Computed values

When LiNbO3-type zinc tin trioxide (space group R3c) is calculated with DFT (r2SCAN), the energy separation ΔE to the next valence band is 0.00 eV.
When monoclinic Mg2BN2Br (space group C2/c) is calculated with DFT (r2SCAN), the energy separation ΔE to the next valence band is 0.27 eV.
We ran DFT (r2SCAN) on orthorhombic K2TiSnO4 (space group Pmmn) and found that its energy separation ΔE to the next valence band is 0.32 eV.
When tetragonal Cs2MgH4 (space group I4/mmm) is calculated with DFT (r2SCAN), the energy separation ΔE to the next valence band is 0.23 eV.
When triclinic C10H14N2O2S (space group P-1) is calculated with r2SCAN+rVV10, the energy separation ΔE to the next valence band is 0.12 eV.
When tetragonal RbNaF2 (space group P4/nmm) is calculated with DFT (r2SCAN), the energy separation ΔE to the next valence band is 0.00 eV.
We ran r2SCAN+rVV10 on monoclinic Ba2MgBr6 (space group P2_1/c) and found that its energy separation ΔE to the next valence band is 0.03 eV.